First-principles data

Compound & Symmetry & System & expt. & Method & Remark & Result \\
\hline
AgZn₂I₅ & #1 & - & - & MACE-MPA-0+D3(BJ) (machine-learned potential) & - & energy of formation -0.72 eV/atom \\
Y₃RuPt₂In₂Sn & #38 & - & - & DFT (r2SCAN) & - & elastic constant (C11) 130 GPa; elastic constant (C12) 87.1 GPa; elastic constant (C13) 88.9 GPa; elastic constant (C22) 175 GPa; elastic constant (C23) 87.9 GPa; elastic constant (C33) 169 GPa \\
LiHTe & #26 & +0.75% biaxial strain in the (100) plane & - & MACE-MPA-0 (machine-learned potential) & - & volume 23.3 Å³/atom \\
SmAlO3 & Pnma & - & shear modulus = 123 GPa (perovskite, isotropic aggregate value) & PBE0 & - & isotropic shear modulus 124 GPa; isotropic Young's modulus 307 GPa; isotropic Poisson's ratio 0.242; elastic constant C11 302 GPa; elastic constant C12 113 GPa; elastic constant C13 115 GPa \\
ScAl₃(100) grown on Na(110) & - & - & - & r2SCAN+rVV10 & - & work of separation 1.04 J/m²; shortest distance across 2.95 Å; contact potential 1.47 eV \\
Nb₃TeI₃Cl₄ & #156 & - & - & r2SCAN+rVV10 shifted to the HSE06 gap & - & refractive index at long wavelengths 2.74; electronic permittivity 7.52; refractive index at 589 nm 2.99; birefringence at long wavelengths 0.453; birefringence at 589 nm 0.224; onset of direct absorption at 1 per μm 1.59 eV \\
Sb₂(SO₄)₃ (antimony sulfate) & #14 & interstitial copper atom (Cuᵢ) & - & r2SCAN with HSE06 band edges & - & unpaired electrons (charge +2) 1; unpaired electrons (charge +1) 0.00; unpaired electrons (charge 0) 1; unpaired electrons (charge -1) 0.00 \\
PdPt2F9 & C2 & - & - & DFT (r2SCAN) & - & shear modulus 11.5 GPa; Young's modulus 29.7 GPa; Poisson ratio 0.30; density 6.73 g/cm³; hydrostatic bulk modulus 18.8 GPa; universal anisotropy index 22 \\
BiCuF₆ & #148 & - & - & DFT (r2SCAN) & - & gap slope with pressure 102 meV/GPa; calculated gap slope with log volume -1.49 eV; calculated least direct gap slope with log volume -1.55 eV; log moment slope with log volume -0.28; hydrostatic bulk modulus 14.6 GPa \\
Mo₂FeGaN & #123 & - & - & DFT (r2SCAN) & - & field gradient Vzz (Mo) -14.2 ×10²¹ V/m²; field gradient's asymmetry (Mo) 0.99; quadrupole coupling size (Mo) 7.53 MHz; highest NQR line (Mo) 2.00 MHz; field gradient Vzz (Fe) -6.35 ×10²¹ V/m²; field gradient's asymmetry (Fe) 0.00 \\
wurtzite-derived Zn₃WN₄ & - & interstitial nitrogen (Nᵢ) & - & DD-RSH-CAM & further charges may be stable & transition level above valence band (+3/+2) 0.50 eV; transition level below conduction band (+3/+2) 3.71 eV; transition level above valence band (+2/+1) 0.66 eV; transition level below conduction band (+2/+1) 3.55 eV; transition level above valence band (+1/0) 1.65 eV; transition level below conduction band (+1/0) 2.56 eV \\
3R-copper gallium oxide & - & vacancy on the oxygen sublattice (VO) & - & r2SCAN with HSE06 band edges & further charges may be stable & transition level above valence band (+2/+1) 0.40 eV; transition level below conduction band (+2/+1) 2.05 eV; transition level above valence band (+1/0) 0.70 eV; transition level below conduction band (+1/0) 1.75 eV \\
Co₂FeSe₄ & #12 & - & - & DFT (r2SCAN) & - & net moment 0.00 μB/atom \\
Hf₆Rh₇Al₁₆ & #225 & - & - & DFT (r2SCAN) & - & states at Fermi level with spin-orbit coupling 0.53 per eV per atom; cohesive energy with spin-orbit coupling 5.36 eV/atom \\
Sr₃Te₂S & #139 & electron self-trapping & - & r2SCAN+rVV10 & no self-trapped carrier was found & trapping energy 0.00 eV \\
Hf₅TaC₆ & #12 & single silicon impurity atom & - & DFT (r2SCAN) & it replaces C; with a chemical potential of -1.38 eV for the replaced atom & heat of solution from its element 2.16 eV \\
YbPdF₄ & #140 & - & - & DFT (r2SCAN) & - & net moment 0.00 μB/atom \\
melt-quenched amorphous (SiO₂)₀.₆₈₄(Al₂O₃)₀.₁₉₇(Y₂O₃)₀.₁₁₈ & - & - & - & r2SCAN+rVV10 & a learned potential made the glass & Cahill-Pohl minimum thermal conductivity at 300 K 1.1 W/(m K); Cahill-Pohl minimum thermal conductivity at high temperature 1.3 W/(m K); longitudinal speed of sound 6.23 km/s; transverse speed of sound 3.46 km/s \\
Y₂RuAg & #225 & - & - & DFT (r2SCAN) & - & colour CIELAB (L*) 77; colour CIELAB (a*) 0.00; colour CIELAB (b*) 4; colour CIELAB (C*) 4 \\
BaPdCuSn2 & I-4m2 & - & - & DFT (r2SCAN) & - & wavelength (dip in reflectance) 560 nm; reflectance (dip in reflectance) 41 % \\
NaH₂I & #59 & - & - & DFT-PBEsol & - & energy of formation -0.69 eV/atom \\
Hg₃GeS₄ & #1 & - & - & MN12-SX & - & calculated smallest direct gap 2.360 eV \\
BaCaSi & P4/nmm & - & - & r2SCAN+SOC & The undoped crystal's own electrons and holes change the coefficient by 10 μV/K or more up to 10¹⁸ per cm³ at 300 K, up to 10²⁰ at 600 K and up to 10²⁰ at 900 K, and the second set's often at heavier doping and lower temperature too. Those values, of which some even have their sign reversed, hang on the gap, and on giving electrons and holes the same relaxation time. r2SCAN usually makes a gap too narrow. HSE06 gives these bands a gap of 0.44 eV & undoped Seebeck coefficient with scattering by density of states (300 K) -347 μV/K; undoped Seebeck coefficient with scattering by density of states (600 K) -187 μV/K; undoped Seebeck coefficient with scattering by density of states (900 K) -132 μV/K \\
CaCu(AsO4)(OH) & P212121 & - & - & DFT (r2SCAN) & - & gap slope with pressure -28.0 meV/GPa; calculated gap slope with log volume 2.56 eV; calculated least direct gap slope with log volume 2.55 eV; log moment slope with log volume 0.06; hydrostatic bulk modulus 91.1 GPa \\